Crystal & Space group & Case & Theory & Remark & Peak relaxation-time-normalized power factor at 300 K [×10¹⁰ W/(m K² s)] & Peak relaxation-time-normalized power factor at 600 K [×10¹⁰ W/(m K² s)] & Peak relaxation-time-normalized power factor at 900 K [×10¹⁰ W/(m K² s)] \\
\hline
C$_3$H$_{11}$AlOSi & C2/c, No. 15 & hole carriers & HSE06 + SOC & The holes are so heavy that they may hop rather than move in bands, which the calculation assumes & 8.8 & 12 & 13 \\
ZnGaON & Pca21 & holes & r²SCAN + SOC & - & 11 & 27 & 44 \\
C$_4$KLaN$_8$Si & P2$_1$2$_1$2, No. 18 & hole carriers & HSE06 + SOC & - & 8.3 & 13 & 14 \\
alpha-zinc chloride & - & hole carriers & HSE06 + SOC & - & 17 & 43 & 56 \\